DFT results

compound  space group  method  remark  result
InB₄N₅  R3m  MACE-MPA-0 (machine-learned potential)  doubtful: it relaxed to a cell whose proportions differ from the given one's by over 8%  volume of the unit cell (hexagonal axes, 30 atoms) 229.0 Å³
Be2Hg3S4Se  Imm2  DFT (PBEsol)  -  volume of the unit cell (20 atoms) 417.7 Å³
intermetallic Ta₂Mo  Fmmm  DFT (PBEsol)  -  volume of the unit cell (Z = 4) 201.5 Å³; volume per atom 16.80 Å³
t-zirconium oxide  -  DFT (PBE)  -  volume of the unit cell 69.27 Å³; number of formula units Z 2; volume per atom 11.54 Å³
cesium silver cadmium fluoride CsAgCd₂F₆  Pmc2₁  r2SCAN+rVV10  -  volume of the unit cell 322.4 Å³; number of atoms in the cell 20
calcium zinc oxysulfide (CaZnOS)  P6₃mc  hybrid DFT (HSE06)  -  volume of the unit cell 139.8 Å³; number of formula units Z 2
Sr4O3  P-43m  AM05  -  volume of the unit cell (7 atoms) 180.7 Å³
cesium indium phosphide Cs₂InP  Amm2  DFT (PBEsol)  -  volume of the unit cell (8 atoms) 317.7 Å³; volume per atom 39.72 Å³
GaBNP  P3m1  MACE-MPA-0 (machine-learned potential)  -  volume of the unit cell 48.67 Å³; number of formula units Z 1; volume per atom 12.17 Å³
intermetallic PdPtSn  P2₁/m  DFT (r2SCAN)  -  volume of the unit cell 105.1 Å³; number of atoms in the cell 6; volume per atom 17.51 Å³
lithium tantalum niobium oxide Li₂TaNbO₆  C2  MACE-MPA-0 (machine-learned potential)  -  volume of the unit cell 252.9 Å³; number of formula units Z 2
InSbS  C2/m  r2SCAN+rVV10  -  volume of the unit cell (Z = 4) 354.4 Å³
LaCe3B24  P4/mmm  DFT (r2SCAN)  -  volume of the unit cell 283.1 Å³; number of formula units Z 1
intermetallic Rh₂Ga₂Sn  P3̄m1  HSE12  -  volume of the unit cell (5 atoms) 83.48 Å³; volume per atom 16.70 Å³
MoHf₅C₄N₂  C2/m  DFT (r2SCAN)  -  volume of the unit cell 282.7 Å³; number of formula units Z 2
intermetallic MgLaPd₂Ga  I4̄m2  MS2  -  volume of the unit cell (10 atoms) 201.3 Å³